{"compound": "orthorhombic LiPbF3", "space_group": "Pnma", "method": "HSE06", "ΔHf [eV/atom]": -2.6}
{"compound": "orthorhombic Pd5Au6In", "space_group": "Cmmm", "method": "r²SCAN", "nearest-neighbour bond length d(Pd–Au) [Å]": 2.79, "nearest-neighbour bond length d(Pd–In) [Å]": 2.86}
{"compound": "TaSi2(10-10) deposited on NaInS2(10-14)", "method": "r2SCAN+rVV10", "remark": "this method failed a lab check: work of separation", "work of separation per unit area [J/m2]": 1.51}
{"compound": "Mg2Zr2Rh3", "space_group": "R-3m", "method": "r²SCAN", "C11 [GPa]": 200, "C12 [GPa]": 88.5, "C13 [GPa]": 72.7, "C33 [GPa]": 152, "C44 [GPa]": 39.3, "C14 [GPa]": 18.7}
{"compound": "LiIn3GaP3TeS", "space_group": "Imm2", "method": "HSE06", "calculated band gap [eV]": 1.1}
{"compound": "SbSe", "space_group": "Imm2", "system": "electrons", "method": "HSE06+SOC", "thermoelectric power at 300 K and a carrier density of 1e+18 cm⁻³ [μV K⁻¹]": 53, "thermoelectric power at 300 K and a carrier density of 1e+19 cm⁻³ [μV K⁻¹]": -110, "thermoelectric power at 300 K and a carrier density of 1e+20 cm⁻³ [μV K⁻¹]": -114, "thermoelectric power at 300 K and a carrier density of 1e+21 cm⁻³ [μV K⁻¹]": -27}
{"compound": "monoclinic Lu2Ti2O7", "space_group": "C2/m", "system": "uniaxially strained by +3% along [001], zero transverse strain", "method": "PET-OMat-S (machine-learned potential)", "lowest q = 0 optical phonon frequency ν_opt (minus sign if imaginary) [cm^-1]": 99.22}
{"compound": "a-AsSe (atomic ratio As:Se = 30:70)", "method": "r2SCAN with HSE06's shift", "remark": "a learned potential made the glass", "RI at 1550 nm": 2.810}
{"compound": "Mg4FeRh5", "space_group": "P4/mmm", "system": "(101) surface, 9.0 Å film", "method": "HSE06", "net magnetic moment μ [μ_B/atom]": 0.6}
{"compound": "monoclinic Ca2W2N5", "space_group": "C2/m", "system": "dilute substitutional O impurity at the N site", "method": "r²SCAN", "enthalpy of solution at saturation [eV]": 1.24, "solute misfit volume [Å³ per solute atom]": -1.3}
{"compound": "orthorhombic Cu14AuGe", "space_group": "Amm2", "method": "r²SCAN", "occupation n_3d per Cu atom": 9.8, "band center ε_3d − EF of occupied Cu states [eV]": -3.01, "occupation n_5d per Au atom": 9.7, "band center ε_5d − EF of occupied Au states [eV]": -5.75, "occupation n_4s per Ge atom": 1.6, "band center ε_4s − EF of occupied Ge states [eV]": -9.29}
{"compound": "orthorhombic HfO2", "space_group": "Pca21", "system": "substitutional As impurity at the O site, 4a site at (0.13, 0.43, 0.36)", "method": "r2SCAN with HSE06 band edges", "remark": "further charges may be stable", "ZPL energy for hole capture by the -1 charge state [eV]": 3.41, "luminescence band maximum for radiative capture of a hole by the defect with charge -1 [eV]": 2.48}
{"compound": "orthorhombic SmAuAl(101) surface", "space_group": "Pnma", "system": "outermost layer Sm2Au, subsurface Al", "method": "r²SCAN", "Δz of surface Sm (positive away from the slab center) [Å]": -0.07, "Δz of surface Au (positive away from the slab center) [Å]": -0.38}
{"compound": "tetragonal Zr2IrPtCu2Al2", "space_group": "P-4m2", "method": "PET-MAD-S 1.6 (machine-learned potential)", "volume [Å³/atom]": 16}
{"compound": "monoclinic C10H15N5O4", "space_group": "P21", "method": "r2SCAN+rVV10", "compression modulus [GPa]": 19}
{"compound": "monoclinic NiPtS4", "space_group": "P2/m", "system": "T/K = 600", "method": "r2SCAN+rVV10", "cutoff frequency for 50% of the phonon heat transport [cm^-1]": 79, "cutoff frequency for 90% of the phonon heat transport [cm^-1]": 148}